Simulation summary

zirconium tin selenide (ZrSnSe₄) (#36)
functional: rev-vdW-DF2
magnetic moment per formula unit: 0.00 μB

AlTeBr (#14)
functional: r2SCAN+rVV10
magnetic moment per formula unit: 0.00 μB

Sr5O2(AsO4)2 (P21)
functional: HSE
magnetic moment per formula unit: 0.00 μB

strontium chromium oxide (Sr₂CrO₃) (#71)
functional: r2SCAN0
magnetic moment per formula unit: 0.00 μB

MoSi₂N₄ (#160)
functional: r²SCAN
magnetic moment per formula unit: 0.00 μB

AuNiO2 (P63/mmc)
functional: RPBE
magnetic moment per formula unit: 1.00 μB

Ta11V2Co13 (R-3m)
functional: GGA-PBE
remark: another spin order may be lower
magnetic moment per formula unit: 2.55 μB

Na2CdS2 (Pnma)
functional: r2SCAN+rVV10
magnetic moment per formula unit: 0.00 μB

Mo₄GeSn₃ (#215)
functional: GGA-PBEsol
remark: another spin order may be lower
magnetic moment per formula unit: 7.71 μB

LiAg₂IBr₂ (#119)
functional: r2SCAN+rVV10
magnetic moment per formula unit: 0.00 μB

cadmium iron silicide (Cd₂Fe₃Si) (#166)
functional: GGA-PBEsol
remark: another spin order may be lower
magnetic moment per formula unit: 5.8 μB

potassium scandium chromium fluoride (K₄ScCr₂F₁₂) (#43)
functional: r2SCAN+U
magnetic moment per formula unit: 0.00 μB

magnesium nickel oxide (MgNiO₂) (#123)
functional: LDA+SOC
magnetic moment per formula unit: 0.00 μB

EuPd2Al (Pnma)
functional: r²SCAN
remark: the magnetic order is undecided
magnetic moment per formula unit: 7.0 μB

NaBa₂CaHf₃TaO₁₂ (#1)
functional: r²SCAN
magnetic moment per formula unit: 0.00 μB

iridium germanide (IrGe) (#62)
functional: GGA-PBEsol
magnetic moment per formula unit: 0.00 μB

TiMnAu₄ intermetallic (#65)
functional: HSE
remark: another spin order may be lower
magnetic moment per formula unit: 4.85 μB

europium gallium oxide (Eu₂GaO₄) (#139)
functional: r²SCAN
magnetic moment per formula unit: 13.00 μB

silver manganese zirconium sulfide (AgMnZrS₄) (#74)
functional: r²SCAN
remark: not the ground state
magnetic moment per formula unit: 4.00 μB

Fe₇Sn intermetallic (#139)
functional: r²SCAN
remark: another spin order may be lower
magnetic moment per formula unit: 17.72 μB

Pd₇Cu intermetallic (#225)
functional: r²SCAN
remark: the magnetic order is undecided
magnetic moment per formula unit: 1.78 μB

Ta₂MoAu intermetallic (#225)
functional: r2SCAN+rVV10
magnetic moment per formula unit: 0.00 μB

sodium lutetium iron oxide (NaLuFeO₃) (#63)
functional: r2SCAN+U
magnetic moment per formula unit: 0.00 μB

CrSn₂ intermetallic (#181)
functional: WC
remark: not the ground state
magnetic moment per formula unit: 3.38 μB

ScMgAsTe (#62)
functional: r2SCAN+rVV10
magnetic moment per formula unit: 0.00 μB

Li2MgF4 (P4122)
functional: r²SCAN
magnetic moment per formula unit: 0.00 μB

TaFeAl2 (C2/m)
functional: r²SCAN
magnetic moment per formula unit: 0.00 μB

LiSrH₃ (strontium lithium hydride) (#194)
functional: r²SCAN
magnetic moment per formula unit: 0.00 μB

Fe₅RhPt₂ intermetallic (#156)
functional: GGA-PBEsol
remark: another spin order may be lower
magnetic moment per formula unit: 14.24 μB

Co3Zn (P4/mmm)
functional: HSE
remark: doubtful: the cells may be in different spin or electronic states, so their differences needn't come from the stated change
magnetic moment per formula unit: 5.37 μB

Ti3Ni3Sb4 (I-43d)
functional: r²SCAN
magnetic moment per formula unit: 0.00 μB

K₂BaMnV₂O₈ (#164)
functional: LAK
magnetic moment per formula unit: 5.00 μB